First-principles data

| formula | space group | method | remark | result |
|---|---|---|---|---|
| CuPt-ordered InGaSb2 | R3m | PET-OMat-S (machine-learned potential) | - | conventional cell volume (hexagonal axes, 12 atoms) 399.8 Å³ |
| triclinic C$_{16}$H$_{14}$IN$_3$Se$_2$ | P1, No. 1 | r²SCAN+D3(BJ) | - | conventional cell volume 420.2 Å³; number of formula units Z 1 |
| KCdCl2Br | P4/mmm | HSE | - | conventional cell volume (5 atoms) 150.5 Å³ |
| cubic Laves phase NdIr$_2$ | - | BLYP | - | conventional cell volume (Z = 8) 478.8 Å³; volume per atom 19.95 Å³ |
| Ga2GeO5 | Cmcm | HSE | - | conventional cell volume 341.5 Å³; number of atoms in the cell 32 |
| orthorhombic Ag1 In1 Mg2 Se4 | Pmn2$_1$, No. 31 | r²SCAN | - | conventional cell volume 434.2 Å³; number of formula units Z 2 |
| rhombohedral In1 O3 Sb1 | R3c, No. 161 | HSE | doubtful | conventional cell volume (hexagonal axes, 30 atoms) 476.3 Å³ |
| B2 MgAg | Pm-3m | DFT-LDA | - | conventional cell volume (2 atoms) 33.96 Å³ |
| orthorhombic Mo1 Sn1 V2 | Ama2, No. 40 | SevenNet-0 (machine-learned potential) | - | conventional cell volume 252.4 Å³; number of formula units Z 4; volume per atom 15.77 Å³ |
| TiIrCuAl | F-43m | PET-OMAD-S (machine-learned potential) | - | conventional cell volume 219.8 Å³; number of formula units Z 4 |
| triclinic Ga1 In2 N4 Sc1 | P1, No. 1 | GGA-PBE | - | conventional cell volume (16 atoms) 233.5 Å³ |
| rhombohedral C1 Mg1 Ti2 | R$\bar{3}$m, No. 166 | GGA-PBEsol | - | conventional cell volume (hexagonal axes, Z = 3) 180.4 Å³ |